Simulation summary

r2SCAN predicts that H6 K5 Rb1 (No. 12) has an energy above the hull (EAH) of 3 meV per atom, a crystal binding energy relative to isolated atoms of 1.87 eV atom⁻¹ and a ρ of 1.70 g/cm3. r2SCAN gives HgZnS2 (P-4m2) an energy above the hull (EAH) of 34 meV per atom, a crystal binding energy relative to isolated atoms of 2.54 eV atom⁻¹, a ρ of 6.07 g/cm3 and a ΔH_f (incl. SOC) of -0.586 eV atom⁻¹. r2SCAN predicts that Ba5 In2 (No. 15) has an energy above the hull (EAH) of 35 meV per atom, a crystal binding energy relative to isolated atoms of 2.50 eV atom⁻¹ and a ρ of 4.47 g/cm3. r2SCAN+rVV10 predicts that Bi1 Ga1 In2 Se6 (No. 15) has an energy above the hull (EAH) of 73 meV per atom, a crystal binding energy relative to isolated atoms of 3.26 eV atom⁻¹, a ρ of 5.67 g/cm3 and a ΔH_f (incl. SOC) of -0.523 eV atom⁻¹. r2SCAN+rVV10 predicts that Co1 Se3 V1 (No. 40) has an energy above the hull (EAH) of 148 meV per atom, a crystal binding energy relative to isolated atoms of 4.14 eV atom⁻¹ and a ρ of 5.22 g/cm3. r2SCAN gives LiSrPdF6 (C2) an energy above the hull (EAH) of 40 meV per atom, a crystal binding energy relative to isolated atoms of 4.18 eV atom⁻¹ and a ρ of 4.11 g/cm3. r2SCAN gives K4 O8 Ru1 Sc3 (No. 166) an energy above the hull (EAH) of 45 meV per atom, a crystal binding energy relative to isolated atoms of 5.34 eV atom⁻¹ and a ρ of 4.04 g/cm3. r2SCAN+rVV10 gives Ag1 Ce1 S1 Te1 (No. 166) an energy above the hull (EAH) of 12 meV per atom, a crystal binding energy relative to isolated atoms of 4.67 eV atom⁻¹, a ρ of 6.24 g/cm3 and a ΔH_f (incl. SOC) of -1.388 eV atom⁻¹. r2SCAN+rVV10 predicts that C12H8ClN3OS (No. 2) has an energy above the hull (EAH) of 325 meV per atom, a crystal binding energy relative to isolated atoms of 5.12 eV atom⁻¹ and a ρ of 1.56 g/cm3. r2SCAN+rVV10 predicts that C24H22Mn3N28 (C2) has an energy above the hull (EAH) of 297 meV per atom, a crystal binding energy relative to isolated atoms of 4.87 eV atom⁻¹ and a ρ of 1.68 g/cm3. r2SCAN+rVV10 gives Cs3Pm2BiS6 (C2/m) (remark: 4f levels left out) an energy above the hull (EAH) of 0.0 meV per atom, a ρ of 4.98 g/cm3 and a ΔH_f (incl. SOC) of -1.718 eV atom⁻¹. r2SCAN gives Ba1 Li2 S4 Si1 (No. 121) an energy above the hull (EAH) of 0.0 meV per atom, a crystal binding energy relative to isolated atoms of 4.31 eV atom⁻¹ and a ρ of 2.90 g/cm3. r2SCAN gives B6 Ba2 Eu1 O12 (No. 148) an energy above the hull (EAH) of 4 meV per atom, a crystal binding energy relative to isolated atoms of 6.58 eV atom⁻¹ and a ρ of 4.09 g/cm3. r2SCAN gives Cu1 Mg1 Pm1 Se3 (No. 11) (remark: 4f levels left out) an energy above the hull (EAH) of 13 meV per atom and a ρ of 5.86 g/cm3. r2SCAN+rVV10 predicts that Ba1 Be2 Cl8 Sn1 (No. 148) has an energy above the hull (EAH) of 22 meV per atom, a crystal binding energy relative to isolated atoms of 3.90 eV atom⁻¹, a ρ of 3.25 g/cm3 and a ΔH_f (incl. SOC) of -1.898 eV atom⁻¹. r2SCAN gives CaSnO3 (R-3) an energy above the hull (EAH) of 13 meV per atom, a crystal binding energy relative to isolated atoms of 5.26 eV atom⁻¹, a ρ of 5.14 g/cm3 and a ΔH_f (incl. SOC) of -2.482 eV atom⁻¹. In the lab, CaSnO3 (perovskite type, Pnma) shows a density of 5.572 g/cm³ (X-ray cell volume). r2SCAN predicts that Eu1 Hf1 O7 Si2 (No. 5) has an energy above the hull (EAH) of 17 meV per atom, a crystal binding energy relative to isolated atoms of 6.75 eV atom⁻¹, a ρ of 5.90 g/cm3 and a ΔH_f (incl. SOC) of -3.318 eV atom⁻¹. r2SCAN+U gives Co1 Cs2 F6 K1 (No. 71) an energy above the hull (EAH) of 0.0 meV per atom and a ρ of 4.35 g/cm3. r2SCAN+rVV10 gives C16H24Cl4CuN2 (No. 5) an energy above the hull (EAH) of 104 meV per atom, a crystal binding energy relative to isolated atoms of 4.46 eV atom⁻¹ and a ρ of 1.52 g/cm3. r2SCAN+rVV10 predicts that Au1 Ba2 Pa1 S5 (No. 36) has an energy above the hull (EAH) of 39 meV per atom, a crystal binding energy relative to isolated atoms of 5.22 eV atom⁻¹, a ρ of 6.12 g/cm3 and a ΔH_f (incl. SOC) of -1.832 eV atom⁻¹. r2SCAN+U gives As1 C1 Li2 Mn1 O7 (No. 11) an energy above the hull (EAH) of 39 meV per atom and a ρ of 3.17 g/cm3. r2SCAN+U predicts that Ca1 Co1 O4 Sr1 (No. 2) has an energy above the hull (EAH) of 92 meV per atom and a ρ of 4.04 g/cm3. r2SCAN gives Cu2ICl (I-42d) an energy above the hull (EAH) of 55 meV per atom, a crystal binding energy relative to isolated atoms of 2.94 eV atom⁻¹, a ρ of 5.21 g/cm3 and a ΔH_f (incl. SOC) of -0.347 eV atom⁻¹. r2SCAN+U+rVV10 predicts that Fe1 I6 Mg2 (No. 12) has an energy above the hull (EAH) of 2 meV per atom, a ρ of 4.75 g/cm3 and a ΔH_f (incl. SOC) of -0.938 eV atom⁻¹.